Computed values

DFT (PBEsol) gives CsLi2ICl2 (I-42m) a unit-cell volume of 679.3 Å³, a number of atoms in the cell of 24 and a volume per atom of 28.30 Å³.
MACE-MPA-0 (machine-learned potential) predicts that Bi2SiO5 (Cmc21) has a unit-cell volume of 466.0 Å³ and a number of formula units Z of 4.
HSE06 hybrid DFT gives Al2Co3Zr (P4/mmm) a unit-cell volume of 75.61 Å³, a number of formula units Z of 1 and a volume per atom of 12.60 Å³.
r2SCAN meta-GGA gives InTi4N3 (P63/mmc) a unit-cell volume (16 atoms) of 189.7 Å³.
r2SCAN meta-GGA predicts that Bi4Lu4Ba7RbO24 (P-43m) has a unit-cell volume of 620.0 Å³ and a number of atoms in the cell of 40.
MACE-MPA-0 (machine-learned potential) predicts that Sn4SiGe3 (P3m1) has a unit-cell volume of 227.2 Å³ and a number of atoms in the cell of 8.
DFT (PBEsol) gives PdNi3Sn3 (Cm) a unit-cell volume (Z = 2) of 230.5 Å³.
r2SCAN+U predicts that V2Ti2TlKO10 (Pna21) has a unit-cell volume (64 atoms) of 970.9 Å³.
MACE-MPA-0 (machine-learned potential) predicts that FeNiKAs2 (I-4m2) has a unit-cell volume of 198.8 Å³ and a number of atoms in the cell of 10.
DFT (PBEsol) predicts that yavapaiite-type MoBaP2O8 has a unit-cell volume (Z = 2) of 339.8 Å³.
PET-OMat-S (machine-learned potential) gives Cd3Mg2Se3S2 (Cm) a unit-cell volume (20 atoms) of 541.3 Å³ and a volume per atom of 27.07 Å³.
DFT (PBE) predicts that Si2GeO6 (C2) has a unit-cell volume (18 atoms) of 245.2 Å³.
r2SCAN meta-GGA predicts that Al4N3P (P3m1) has a unit-cell volume (8 atoms) of 99.54 Å³ and a volume per atom of 12.44 Å³.
r2SCAN+rVV10 gives CaLiRb2I5 (Cmc21) a unit-cell volume of 1436 Å³ and a number of atoms in the cell of 36.
DFT (PBE) predicts that YMn4As12 (Im-3) has a unit-cell volume of 607.9 Å³ and a number of formula units Z of 2.
revPBE gives alpha-Ti (P63/mmc) a unit-cell volume (2 atoms) of 35.48 Å³.